First-principles data

triclinic Sc$_2$Te$_5$O$_{13}$ in P$\bar{1}$, No. 2 by r²SCAN+rVV10 → F$_{vib}$ including zero-point energy at 50 K 63 meV atom⁻¹, F$_{vib}$ including zero-point energy at 100 K 62 meV atom⁻¹, F$_{vib}$ including zero-point energy at 200 K 51 meV atom⁻¹, F$_{vib}$ including zero-point energy at 298 K 33 meV atom⁻¹, F$_{vib}$ including zero-point energy at 600 K -60 meV atom⁻¹, F$_{vib}$ including zero-point energy at 1000 K -238 meV atom⁻¹
rhombohedral In$_3$Se$_4$ in R$\bar{3}$m, No. 166 by r²SCAN+rVV10 → F$_{vib}$ including zero-point energy at 50 K 21 meV atom⁻¹, F$_{vib}$ including zero-point energy at 100 K 14 meV atom⁻¹, F$_{vib}$ including zero-point energy at 200 K -12 meV atom⁻¹, F$_{vib}$ including zero-point energy at 298 K -51 meV atom⁻¹, F$_{vib}$ including zero-point energy at 600 K -212 meV atom⁻¹, F$_{vib}$ including zero-point energy at 1000 K -487 meV atom⁻¹
orthorhombic VAgRb$_2$Se$_4$ in Fddd, No. 70 by r²SCAN+rVV10 → F$_{vib}$ including zero-point energy at 50 K 23 meV atom⁻¹, F$_{vib}$ including zero-point energy at 100 K 15 meV atom⁻¹, F$_{vib}$ including zero-point energy at 200 K -14 meV atom⁻¹, F$_{vib}$ including zero-point energy at 298 K -54 meV atom⁻¹, F$_{vib}$ including zero-point energy at 600 K -219 meV atom⁻¹, F$_{vib}$ including zero-point energy at 1000 K -499 meV atom⁻¹
Pt2VS6 in P-1 by r²SCAN+rVV10 → F$_{vib}$ including zero-point energy at 50 K 45 meV atom⁻¹, F$_{vib}$ including zero-point energy at 100 K 42 meV atom⁻¹, F$_{vib}$ including zero-point energy at 200 K 29 meV atom⁻¹, F$_{vib}$ including zero-point energy at 298 K 7 meV atom⁻¹, F$_{vib}$ including zero-point energy at 600 K -103 meV atom⁻¹, F$_{vib}$ including zero-point energy at 1000 K -307 meV atom⁻¹
Sr2Cu(HSeO3)2(SeO3)2 in P-1 by DFT-r2SCAN → F$_{vib}$ including zero-point energy at 50 K 87 meV atom⁻¹, F$_{vib}$ including zero-point energy at 100 K 85 meV atom⁻¹, F$_{vib}$ including zero-point energy at 200 K 73 meV atom⁻¹, F$_{vib}$ including zero-point energy at 298 K 54 meV atom⁻¹, F$_{vib}$ including zero-point energy at 600 K -38 meV atom⁻¹, F$_{vib}$ including zero-point energy at 1000 K -213 meV atom⁻¹
ZnAl2Se2S2 in C2 by DFT-r2SCAN → F$_{vib}$ including zero-point energy at 50 K 43 meV atom⁻¹, F$_{vib}$ including zero-point energy at 100 K 39 meV atom⁻¹, F$_{vib}$ including zero-point energy at 200 K 24 meV atom⁻¹, F$_{vib}$ including zero-point energy at 298 K -1 meV atom⁻¹, F$_{vib}$ including zero-point energy at 600 K -118 meV atom⁻¹, F$_{vib}$ including zero-point energy at 1000 K -331 meV atom⁻¹
YSc2AlS6 in R3 by DFT-r2SCAN → F$_{vib}$ including zero-point energy at 50 K 41 meV atom⁻¹, F$_{vib}$ including zero-point energy at 100 K 39 meV atom⁻¹, F$_{vib}$ including zero-point energy at 200 K 25 meV atom⁻¹, F$_{vib}$ including zero-point energy at 298 K 2 meV atom⁻¹, F$_{vib}$ including zero-point energy at 600 K -111 meV atom⁻¹, F$_{vib}$ including zero-point energy at 1000 K -320 meV atom⁻¹
EuIrGe2 in Cmcm by DFT-r2SCAN → F$_{vib}$ including zero-point energy at 50 K 23 meV atom⁻¹, F$_{vib}$ including zero-point energy at 100 K 17 meV atom⁻¹, F$_{vib}$ including zero-point energy at 200 K -8 meV atom⁻¹, F$_{vib}$ including zero-point energy at 298 K -44 meV atom⁻¹, F$_{vib}$ including zero-point energy at 600 K -199 meV atom⁻¹, F$_{vib}$ including zero-point energy at 1000 K -465 meV atom⁻¹
trigonal HgGeS in P3m1, No. 156 by r²SCAN+rVV10 → F$_{vib}$ including zero-point energy at 50 K 21 meV atom⁻¹, F$_{vib}$ including zero-point energy at 100 K 11 meV atom⁻¹, F$_{vib}$ including zero-point energy at 200 K -24 meV atom⁻¹, F$_{vib}$ including zero-point energy at 298 K -69 meV atom⁻¹, F$_{vib}$ including zero-point energy at 600 K -251 meV atom⁻¹, F$_{vib}$ including zero-point energy at 1000 K -551 meV atom⁻¹
monoclinic Y$_2$CaTe$_4$ in P2/m, No. 10 by r²SCAN+rVV10 → F$_{vib}$ including zero-point energy at 50 K 21 meV atom⁻¹, F$_{vib}$ including zero-point energy at 100 K 14 meV atom⁻¹, F$_{vib}$ including zero-point energy at 200 K -12 meV atom⁻¹, F$_{vib}$ including zero-point energy at 298 K -51 meV atom⁻¹, F$_{vib}$ including zero-point energy at 600 K -212 meV atom⁻¹, F$_{vib}$ including zero-point energy at 1000 K -486 meV atom⁻¹
rhombohedral rubidium hexafluoroarsenate in R$\bar{3}$, No. 148 by DFT-r2SCAN → F$_{vib}$ including zero-point energy at 50 K 57 meV atom⁻¹, F$_{vib}$ including zero-point energy at 100 K 53 meV atom⁻¹, F$_{vib}$ including zero-point energy at 200 K 37 meV atom⁻¹, F$_{vib}$ including zero-point energy at 298 K 12 meV atom⁻¹, F$_{vib}$ including zero-point energy at 600 K -99 meV atom⁻¹, F$_{vib}$ including zero-point energy at 1000 K -304 meV atom⁻¹
orthorhombic WMnCa$_2$N$_4$ in Pmn2$_1$, No. 31 by DFT-r2SCAN → F$_{vib}$ including zero-point energy at 50 K 66 meV atom⁻¹, F$_{vib}$ including zero-point energy at 100 K 64 meV atom⁻¹, F$_{vib}$ including zero-point energy at 200 K 54 meV atom⁻¹, F$_{vib}$ including zero-point energy at 298 K 36 meV atom⁻¹, F$_{vib}$ including zero-point energy at 600 K -54 meV atom⁻¹, F$_{vib}$ including zero-point energy at 1000 K -229 meV atom⁻¹
orthorhombic CrBi$_2$O$_6$ in Aea2, No. 41 by DFT-r2SCAN → F$_{vib}$ including zero-point energy at 50 K 60 meV atom⁻¹, F$_{vib}$ including zero-point energy at 100 K 56 meV atom⁻¹, F$_{vib}$ including zero-point energy at 200 K 41 meV atom⁻¹, F$_{vib}$ including zero-point energy at 298 K 18 meV atom⁻¹, F$_{vib}$ including zero-point energy at 600 K -90 meV atom⁻¹, F$_{vib}$ including zero-point energy at 1000 K -288 meV atom⁻¹
pyrochlore cadmium osmate by DFT-r2SCAN → F$_{vib}$ including zero-point energy at 50 K 61 meV atom⁻¹, F$_{vib}$ including zero-point energy at 100 K 59 meV atom⁻¹, F$_{vib}$ including zero-point energy at 200 K 48 meV atom⁻¹, F$_{vib}$ including zero-point energy at 298 K 28 meV atom⁻¹, F$_{vib}$ including zero-point energy at 600 K -68 meV atom⁻¹, F$_{vib}$ including zero-point energy at 1000 K -252 meV atom⁻¹
orthorhombic PtNa$_3$H$_4$ in Cmcm, No. 63 by DFT-r2SCAN → F$_{vib}$ including zero-point energy at 50 K 107 meV atom⁻¹, F$_{vib}$ including zero-point energy at 100 K 104 meV atom⁻¹, F$_{vib}$ including zero-point energy at 200 K 90 meV atom⁻¹, F$_{vib}$ including zero-point energy at 298 K 69 meV atom⁻¹, F$_{vib}$ including zero-point energy at 600 K -26 meV atom⁻¹, F$_{vib}$ including zero-point energy at 1000 K -200 meV atom⁻¹
MnGaAlSe4 in I-4 by r²SCAN+rVV10 → F$_{vib}$ including zero-point energy at 50 K 32 meV atom⁻¹, F$_{vib}$ including zero-point energy at 100 K 28 meV atom⁻¹, F$_{vib}$ including zero-point energy at 200 K 8 meV atom⁻¹, F$_{vib}$ including zero-point energy at 298 K -23 meV atom⁻¹, F$_{vib}$ including zero-point energy at 600 K -159 meV atom⁻¹, F$_{vib}$ including zero-point energy at 1000 K -399 meV atom⁻¹